First-principles data

DFT-r2SCAN predicts that chalcopyrite magnesium germanium arsenide has a magnetic moment per formula unit of 0.00 μB. PBE+U gives Li5V8O16 (lithium vanadium oxide) in P-1 (remark: another spin order may be lower) a net magnetic moment of 0.99 μB/formula unit. vdW-DF-cx predicts that Ga1 Ge1 Se1 in R-3m has a total magnetic moment of 0.00 μB per formula unit. DFT-r2SCAN predicts that CaIn2TiO6 in P42/mnm has a total magnetic moment per formula unit of 0.00 μB. r2SCAN+U+rVV10 gives CrOBr in Pmmn (remark: the magnetic order is undecided) a magnetic moment per formula unit of 3.0 μB. DFT-r2SCAN predicts that Ba5AgSi2 (barium silver silicide) in I4/mcm has a total spin moment per formula unit of 0.46 μB. DFT-r2SCAN predicts that TiFeCuSn in F-43m has a magnetic moment of 0.00 μB per formula unit. DFT-r2SCAN predicts that KBeUS4 in P21/m has a magnetic moment of 0.00 μB per formula unit. vdW-DF-C09 predicts that the Mg-Ti-Fe compound MgTi3Fe4 in R-3m (remark: another spin order may be lower) has a total spin moment of 1.69 μB/formula unit. DFT-r2SCAN gives MnCo2As (manganese cobalt arsenide) in Fm-3m a net moment per formula unit of 6.0 μB. DFT-HSE06 predicts that NbMnRuIr in F-43m has a magnetic moment of 4.94 μB per formula unit. DFT-r2SCAN gives FePt4PdAs (iron platinum palladium arsenide) in P4/mmm a total spin moment of 0.00 μB per formula unit. DFT-HSE06 gives Sr2LuNbO6 (strontium lutetium niobium oxide) in P21/c a total spin moment of 0.00 μB/formula unit. r2SCAN+rVV10 gives CdInPSe in Pmn21 a magnetic moment per formula unit of 0.00 μB. DFT-HSE06 gives Ga3 O14 Sb1 Si2 Sr3 in P321 a magnetic moment of 0.00 μB/formula unit. DFT-PBEsol predicts that PrFeS3 (praseodymium iron sulfide) in Pm-3m (remark: another spin order may be lower) has a net magnetic moment of 4.65 μB per formula unit. r2SCAN+rVV10 gives Li2Mg2O(O2)2 in P-3m1 a total magnetic moment per formula unit of 0.00 μB. DFT-r2SCAN predicts that Sr2MnNiO5 (strontium manganese nickel oxide) in Ima2 (remark: another spin order may be lower) has a net magnetic moment of 5.00 μB/formula unit. DFT-r2SCAN gives rock-salt uranium antimonide (remark: another spin order may be lower) a net moment per formula unit of 2.89 μB. r2SCAN+U predicts that AgCuO2 in R-3m has a net magnetic moment of 0.00 μB per formula unit. DFT-r2SCAN predicts that the Th-Mg-Al compound ThMg4Al2 in P42/mnm has a magnetic moment per formula unit of 0.00 μB. r2SCAN+SOC gives FeGa2Se4 (iron gallium selenide) in P-42m (remark: not the ground state) a net moment of 4.00 μB/formula unit. DFT-HSE06 predicts that the Mn-Ru-Zn compound MnRuZn4 in Immm (remark: not the ground state) has a net moment per formula unit of 4.41 μB. DFT-HSE06 gives UNi2Ge2 (uranium nickel germanide) in I4/mmm a magnetic moment per formula unit of 0.00 μB.